| Formula | Symmetry | Theory | Remark | Result |
|---|---|---|---|---|
| GeAs$_4$Se$_7$ | P$\bar{3}$m1, trigonal | optB86b-vdW | - | total magnetic moment per formula unit 0.00 μB |
| cubic Laves phase LaMg$_2$ | - | PBE | - | net moment 0.00 μB/formula unit |
| FeF$_2$ | I4$_1$/amd, tetragonal | r2SCAN+U | - | net magnetic moment 0.00 μB per formula unit |
| CdFeSi$_2$O$_6$ | C2/c, monoclinic | r2SCAN | another spin order may be lower | net moment per formula unit 4.01 μB |
| LiTaH4 | I41/amd | r2SCAN | - | magnetic moment per formula unit 0.00 μB |
| KNaFeF$_4$ | Fmm2, orthorhombic | HSE06 | - | total spin moment 0.00 μB/formula unit |
| PuTe | Fm-3m | mBEEF | other calculations of this phase find no net moment | total spin moment 6.00 μB/formula unit |
| Sr$_2$LuTaO$_6$ | I4/m, tetragonal | r2SCANh | - | magnetic moment 0.00 μB per formula unit |
| Ba$_8$V$_{15}$ReO$_{40}$(SeO$_3$)$_8$ | Pm, monoclinic | r2SCAN | the magnetic order is undecided | total magnetic moment 1.98 μB/formula unit |
| cubic Rb$_2$KFeF$_6$ | - | WC | - | magnetic moment per formula unit 5.0 μB |
| TaNiAl | Amm2, orthorhombic | PBE | - | magnetic moment 0.00 μB per formula unit |
| BaCuSn$_2$ | Cmcm, orthorhombic | r2SCAN | - | total magnetic moment 0.00 μB per formula unit |
| BiSbTeSe2 | R3m | r2SCAN | - | net magnetic moment 0.00 μB/formula unit |
| Fe2Ni2Ga | R-3m | r2SCAN | - | net moment 6.63 μB/formula unit |
| Ba2AsVO6 | P4/mmm | r2SCAN | another spin order may be lower | total magnetic moment 0.55 μB per formula unit |
| SnAs$_2$O$_7$ | P2$_1$, monoclinic | r2SCAN | - | magnetic moment 0.00 μB per formula unit |
| NaBiTi2O6 | P1 | r2SCAN | - | net magnetic moment 0.00 μB/formula unit |
| Ni5Zn3Al2 | P4/mmm | r2SCAN | - | magnetic moment per formula unit 0.25 μB |
| PdVS2 | R-3m | r2SCAN | - | total moment μ$_{tot}$ 0.00 μB per formula unit |
| IrPS | Pmn2$_1$, orthorhombic | r2SCAN | - | magnetic moment 0.00 μB/formula unit |
| CrNi$_3$ | Pmmm, orthorhombic | TM | doubtful; another spin order may be lower | magnetic moment 1.02 μB per formula unit |
| TiNbO$_4$ | I$\bar{4}$m2, tetragonal | PBEsol | - | total moment μ$_{tot}$ 0.56 μB per formula unit |
| K$_2$BaAcF$_8$ | I$\bar{4}$m2, tetragonal | r2SCAN | - | net magnetic moment 1.00 μB per formula unit |
| VAuGa | P-62m | optB86b-vdW+SOC | not the ground state | net moment per formula unit 2.38 μB |
| Sc$_5$AlN$_6$ | C2/m, monoclinic | r2SCAN | - | total magnetic moment 0.00 μB per formula unit |
| Rb2MnCl4 | I4/mmm | HSE06 | not the ground state | magnetic moment per formula unit 5.00 μB |
| CsNaCa$_2$Re$_2$O$_{10}$ | P4/nmm, tetragonal | r2SCAN | - | magnetic moment per formula unit 0.00 μB |
| PbFCl-type ZrOS | - | HSE06 | - | total magnetic moment per formula unit 0.00 μB |
| Eu-123 (Ba$_2$EuCu$_3$O$_7$) | - | r2SCAN | - | magnetic moment 0.00 μB per formula unit |
| YRhSn | P$\bar{6}$2m, hexagonal | r2SCAN | - | magnetic moment 0.00 μB/formula unit |
| Ba7Hf4O15 | I4/mmm | r2SCAN+rVV10 | - | magnetic moment 0.00 μB/formula unit |
| V$_6$Mn$_5$Ir | Immm, orthorhombic | r2SCAN | - | magnetic moment 1.20 μB/formula unit |